Computed values

At the r²SCAN+rVV10 level, C$_5$H$_6$O$_6$U (space group P2$_1$/c) shows a phonon entropy at 50 K of 32 J/(mol K), a phonon entropy at 100 K of 83 J/(mol K), a phonon entropy at 200 K of 171 J/(mol K), a phonon entropy at 298 K of 243 J/(mol K), a phonon entropy at 600 K of 419 J/(mol K) and a phonon entropy at 1000 K of 590 J/(mol K). At the DFT (r2SCAN) level, Mn$_2$Fe$_{21}$B$_6$ (space group Fm-3m) shows a phonon entropy at 50 K of 32 J/(mol K), a phonon entropy at 100 K of 157 J/(mol K), a phonon entropy at 200 K of 444 J/(mol K), a phonon entropy at 298 K of 670 J/(mol K), a phonon entropy at 600 K of 1128 J/(mol K) and a phonon entropy at 1000 K of 1488 J/(mol K). According to DFT (r2SCAN), MgTiNi2Bi2 (space group I-42d) has a phonon entropy at 50 K of 20.4 J/(mol K), a phonon entropy at 100 K of 66.6 J/(mol K), a phonon entropy at 200 K of 145.8 J/(mol K), a phonon entropy at 298 K of 200.4 J/(mol K), a phonon entropy at 600 K of 301.2 J/(mol K) and a phonon entropy at 1000 K of 377.4 J/(mol K). According to r²SCAN+U, ZnNiCoF$_6$ (space group P-31c) has a phonon entropy at 50 K of 10.8 J/(mol K), a phonon entropy at 100 K of 47.7 J/(mol K), a phonon entropy at 200 K of 134.1 J/(mol K), a phonon entropy at 298 K of 205.2 J/(mol K), a phonon entropy at 600 K of 349.2 J/(mol K) and a phonon entropy at 1000 K of 460.8 J/(mol K). According to DFT (r2SCAN), Na3LiPb2O6 (space group C2/m) has a phonon entropy at 50 K of 18 J/(mol K), a phonon entropy at 100 K of 71 J/(mol K), a phonon entropy at 200 K of 186 J/(mol K), a phonon entropy at 298 K of 280 J/(mol K), a phonon entropy at 600 K of 470 J/(mol K) and a phonon entropy at 1000 K of 619 J/(mol K). At the r²SCAN+rVV10 level, Ba$_2$Zn$_2$Sb$_2$O (space group P6$_3$/mmc) shows a phonon entropy at 50 K of 37.8 J/(mol K), a phonon entropy at 100 K of 106.4 J/(mol K), a phonon entropy at 200 K of 205.1 J/(mol K), a phonon entropy at 298 K of 269.5 J/(mol K), a phonon entropy at 600 K of 387.8 J/(mol K) and a phonon entropy at 1000 K of 476.0 J/(mol K). According to DFT (r2SCAN), Cu$_2$ZrTeSeS (space group C2/m) has a phonon entropy at 50 K of 26.4 J/(mol K), a phonon entropy at 100 K of 78.0 J/(mol K), a phonon entropy at 200 K of 159.6 J/(mol K), a phonon entropy at 298 K of 214.2 J/(mol K), a phonon entropy at 600 K of 315.6 J/(mol K) and a phonon entropy at 1000 K of 391.2 J/(mol K). According to DFT (r2SCAN), SrZnSbF (space group P4/nmm) has a phonon entropy at 50 K of 21.2 J/(mol K), a phonon entropy at 100 K of 58.4 J/(mol K), a phonon entropy at 200 K of 114.8 J/(mol K), a phonon entropy at 298 K of 152.0 J/(mol K), a phonon entropy at 600 K of 220.0 J/(mol K) and a phonon entropy at 1000 K of 270.8 J/(mol K). According to DFT (r2SCAN), Ruddlesden–Popper Sr$_3$Ru$_2$O$_7$ (space group Ccce) has a phonon entropy at 50 K of 20 J/(mol K), a phonon entropy at 100 K of 77 J/(mol K), a phonon entropy at 200 K of 192 J/(mol K), a phonon entropy at 298 K of 283 J/(mol K), a phonon entropy at 600 K of 472 J/(mol K) and a phonon entropy at 1000 K of 619 J/(mol K). At the DFT (r2SCAN) level, MnCrVSe$_4$ (space group Cm) shows a phonon entropy at 50 K of 22.4 J/(mol K), a phonon entropy at 100 K of 80.5 J/(mol K), a phonon entropy at 200 K of 175.7 J/(mol K), a phonon entropy at 298 K of 240.1 J/(mol K), a phonon entropy at 600 K of 358.4 J/(mol K) and a phonon entropy at 1000 K of 447.3 J/(mol K). At the DFT (r2SCAN) level, Sr$_6$Sc$_2$Al$_4$O$_{15}$ (space group C2) shows a phonon entropy at 50 K of 40 J/(mol K), a phonon entropy at 100 K of 151 J/(mol K), a phonon entropy at 200 K of 381 J/(mol K), a phonon entropy at 298 K of 570 J/(mol K), a phonon entropy at 600 K of 972 J/(mol K) and a phonon entropy at 1000 K of 1299 J/(mol K). At the r²SCAN+rVV10 level, Zr$_3$TiS$_8$ (space group R-3m) shows a phonon entropy at 50 K of 35 J/(mol K), a phonon entropy at 100 K of 102 J/(mol K), a phonon entropy at 200 K of 238 J/(mol K), a phonon entropy at 298 K of 340 J/(mol K), a phonon entropy at 600 K of 538 J/(mol K) and a phonon entropy at 1000 K of 688 J/(mol K). At the r²SCAN+rVV10 level, Ba$_3$CaS$_4$ (space group Cmmm) shows a phonon entropy at 50 K of 36.0 J/(mol K), a phonon entropy at 100 K of 108.8 J/(mol K), a phonon entropy at 200 K of 222.4 J/(mol K), a phonon entropy at 298 K of 296.0 J/(mol K), a phonon entropy at 600 K of 432.0 J/(mol K) and a phonon entropy at 1000 K of 533.6 J/(mol K). At the DFT (r2SCAN) level, Ti$_2$InN MAX phase shows a phonon entropy at 50 K of 5.6 J/(mol K), a phonon entropy at 100 K of 23.6 J/(mol K), a phonon entropy at 200 K of 61.6 J/(mol K), a phonon entropy at 298 K of 92.4 J/(mol K), a phonon entropy at 600 K of 155.2 J/(mol K) and a phonon entropy at 1000 K of 204.4 J/(mol K). At the DFT (r2SCAN) level, YNi2Ge2 (space group I4/mmm) shows a phonon entropy at 50 K of 16.5 J/(mol K), a phonon entropy at 100 K of 55.0 J/(mol K), a phonon entropy at 200 K of 121.0 J/(mol K), a phonon entropy at 298 K of 166.5 J/(mol K), a phonon entropy at 600 K of 250.5 J/(mol K) and a phonon entropy at 1000 K of 314.0 J/(mol K). According to r²SCAN+U, CeOCl (space group P4/nmm) has a phonon entropy at 50 K of 7.5 J/(mol K), a phonon entropy at 100 K of 27.0 J/(mol K), a phonon entropy at 200 K of 61.5 J/(mol K), a phonon entropy at 298 K of 86.7 J/(mol K), a phonon entropy at 600 K of 135.6 J/(mol K) and a phonon entropy at 1000 K of 173.1 J/(mol K).